First-principles data

r2SCAN + SOC run on tetragonal CrFeNi6 in P4/mmm finished: spin magnetisation = 1.29 T
r2SCAN+rVV10 run on Fe(110) deposited on Li2SiO3(100) (remark: this method failed a lab check: a work of adhesion's change between two substrates) finished: work of separation = 0.71 J/m², work of adhesion (at most twice the metal's surface energy) = 0.71 J/m², contact angle = 139 degrees
r2SCAN+rVV10 run on Na2Tl3GaBr6 in C2/m finished: electrons per atom (filled shells, Br 4p) = 5.5, band centre from the valence band top (filled shells, Br 4p) = -2.44 eV
PBEsol run on tetragonal ordered Ge0.9Sn0.1 in I-4, +1.6% biaxial strain parallel to (001), zero out-of-plane strain finished: density of states within about 0.2 eV of the Fermi level = 0.027 states/eV per atom, energy relative to the unstrained cell = 5.348 meV/atom, mean in-plane stress, positive in tension = 2.223 GPa